First-principles data

We ran r²SCAN+D3(BJ)+SOC on BaCuAs (I41md) (remark: doubtful: the gap is so narrow that the bands may be inverted) and found that its electron effective mass is 0.10 electron masses.
When RuNb3(PO4)6 (R3) is calculated with r²SCAN, the electron effective mass is 30.00 electron masses.
When AcBeAlO4 (I-4) is calculated with r²SCAN, the electron effective mass is 0.42 electron masses.
When Na2SnGeF4Br2 (Pm) is calculated with PBEsol (remark: doubtful), the electron effective mass is 0.74 electron masses.
We ran r²SCAN+U on HgV4Cl8 (C2/m) and found that its electron effective mass is 8.10 electron masses.
We ran r²SCAN+U on V6O7F5 (P1) and found that its electron effective mass is 3.00 electron masses.
When MgSc2GeO6 (R3) is calculated with HSE06, the electron effective mass is 0.69 electron masses.
We ran r²SCAN, without spin-orbit coupling, over all directions on zinc-blende GeSi (F-43m) and found that its electron effective mass is 0.29 electron masses.
When diphosphorus triselenide (P2Se3) (P-3m1) is calculated with r²SCAN+D4 (remark: doubtful: the gap is so narrow that the bands may be inverted), the electron effective mass is 0.10 electron masses.
When Bi4O4Se3 (Amm2) is calculated with r²SCAN, the electron effective mass is 0.46 electron masses.
When Tl4TiS4 (P2_1/c) is calculated with r²SCAN+rVV10, the electron effective mass is 4.70 electron masses.
When CuU2Si2O10(OH)2·6H2O (P-1) is calculated with r²SCAN, the electron effective mass is 29.00 electron masses.
We ran r²SCAN on Ga4B2N4AsP (Cm) and found that its electron effective mass is 0.23 electron masses.
When CdI2-type hafnium disulphide (+2% uniaxial strain along [0001]) is calculated with r²SCAN, the electron effective mass is 0.60 electron masses.
We ran r²SCAN on Cs2PtTeO6 (P-3m1) and found that its electron effective mass is 5.40 electron masses.
We ran r²SCAN+U+rVV10 on Mn2IBr3 (P-3m1) and found that its electron effective mass is 1.90 electron masses.